First-principles data

We ran r2SCAN+rVV10 on KNaTe [Pnma] and found that its cell volume V (12 atoms) is 398.3 Å³.
We ran DFT (r2SCAN) on AlCsSe2 [C2/c] and found that its unit cell volume is 556.5 Å³ and its number of formula units Z is 4.
We ran r2SCAN+rVV10 on Tl2Ac2US6 [C2/m] and found that its volume of the unit cell (Z = 2) is 697.4 Å³.
We ran MS2 on LaBa3 [Fm-3m] and found that its volume of the conventional unit cell is 860.7 Å³ and its number of formula units Z is 4.
We ran rev-vdW-DF2 on Pb2TeSe [Pmc2_1] and found that its unit cell volume is 269.6 Å³ and its number of formula units Z is 2.
When BeCd3TeSe3 [R3m] is calculated with BEEF-vdW, the cell volume V (hexagonal axes) is 677.7 Å³ and the number of atoms in the cell is 24.
When PtNi3Fe4 [Pmma] is calculated with DFT (r2SCAN), the unit cell volume (16 atoms) is 190.7 Å³ and the volume per atom is 11.92 Å³.
We ran DFT (r2SCAN) on Rh3Ca2As [R-3m] and found that its volume of the unit cell (hexagonal axes) is 315.0 Å³ and its number of atoms in the cell is 18.
When CdHg2Ag2Te4 [I-42m] is calculated with r2SCAN+rVV10, the unit cell volume is 526.1 Å³ and the number of formula units Z is 2.
When TaTi3C3 [Cmcm] is calculated with GFN1-xTB (tight binding), the conventional cell volume (28 atoms) is 292.5 Å³ and the volume per atom is 10.45 Å³.
We ran DFT (r2SCAN) on Al2CaGe2 [P-3m1] and found that its unit cell volume (Z = 1) is 107.6 Å³ and its volume per atom is 21.52 Å³.
We ran DFT (PBEsol) on NbHfN2 [P-6m2] and found that its cell volume V (Z = 1) is 43.40 Å³.
We ran hybrid DFT (HSE06) on SnGeSi6 [Pmm2] and found that its unit cell volume is 176.1 Å³ and its number of formula units Z is 1.
When Be2SSe [P-4m2] is calculated with AM05, the conventional cell volume is 62.35 Å³ and the number of formula units Z is 1.
When CsCl-type GaRu is calculated with PET-OMat-S (machine-learned potential), the cell volume is 27.85 Å³ and the number of atoms in the cell is 2.
When RhAgTl2Cl6 [Fm-3m] is calculated with PET-OMAD-S (machine-learned potential), the conventional cell volume (40 atoms) is 956.7 Å³ and the volume per atom is 23.92 Å³.